First-principles data

DFT-r2SCAN run on hexagonal CuMg₃PtRhY₃(0001) slab (No. 174), Mg₃RhPt-terminated, with Y₃Cu beneath finished: work function = 3.6 eV
r²SCAN+SOC run on orthorhombic Ca₃CuRh(100) slab (No. 59), 12.6 Å thick layer finished: work function = 3.0 eV
DFT-r2SCAN run on orthorhombic CuZn₃Zr₂(102) slab (No. 25), CuZn-terminated, with Zr beneath finished: work function = 4.0 eV
DFT-r2SCAN run on orthorhombic Al₁₁Hf₄Si(010) slab (No. 47), Hf₂Al₅Si-terminated, with Hf₂Al₆ beneath finished: work function = 4.1 eV
DFT-r2SCAN run on Ni3AuSi6 (R-3m), (01-12) surface, ending in Si over Si and NiSi finished: work function = 4.9 eV
DFT-r2SCAN run on rhombohedral Cu₆Ge(101̄0) slab (No. 166) finished: work function = 4.7 eV
DFT-r2SCAN run on In7Ga3 (P-1), (01-1) surface, ending in In over Ga finished: work function = 4.1 eV
DFT-r2SCAN run on triclinic Rh₂Sr₁₃(111) slab (No. 2), Sr-terminated, with Sr, Sr, Sr, Sr, Sr and Rh beneath finished: work function = 2.5 eV
DFT-r2SCAN run on cubic AlMn₂Ta(111) slab (No. 225), Mn-terminated, with Al beneath finished: work function = 3.2 eV
DFT-r2SCAN run on orthorhombic Mn₂Pd₃(401) slab (No. 65) finished: work function = 4.2 eV
DFT-r2SCAN run on PtSe₂Te₂W, two-dimensional structure (remark: doubtful) finished: work function = 4.7 eV
DFT-PBEsol run on tetragonal GaNi₂Pt(100) slab (No. 119), 7.5 Å thick layer finished: work function = 5.0 eV
optB88-vdW run on hexagonal AsN₂PV₄(112̄0) slab (No. 187), 6.0 Å thick layer finished: work function = 4.8 eV
DFT-r2SCAN run on tetragonal Ta₃W(106) slab (No. 123) finished: work function = 4.9 eV
r²SCAN+SOC run on LuCuAs2 (P4/nmm), (100) surface, 5.7 Å film finished: work function = 4.6 eV
DFT-PBEsol run on CaFeNiAs2, (100) film, about 8 Å thick (remark: not the ground state) finished: work function = 4.2 eV
DFT-r2SCAN run on orthorhombic AuNNb₂(130) slab (No. 63) finished: work function = 3.9 eV
vdW-DF-cx run on LaRuIrGa2 (I-4m2), (100) surface, 4.4 Å film finished: work function = 3.7 eV
DFT-PBEsol run on hexagonal Cu₂GaHf(112̄2) slab (No. 194) finished: work function = 4.0 eV
DFT-r2SCAN run on tetragonal CaSi₄Sr(100) slab (No. 119), 10.8 Å thick layer finished: work function = 3.3 eV
DFT-r2SCAN run on Mg2Ag2In (C2/c), (20-1) surface, ending in Mg over Ag2In finished: work function = 4.2 eV
TM run on Ta2NbAl2 (P4/mbm), (101) surface, 12.4 Å film finished: work function = 3.9 eV
DFT-r2SCAN run on tetragonal Mg₄NiPt₃(001) slab (No. 139), terminated by half a layer of Pt, with 2 Mg beneath finished: work function = 4.1 eV
DFT-r2SCAN run on rhombohedral Fe₃Y(101̄1) slab (No. 166) finished: work function = 3.0 eV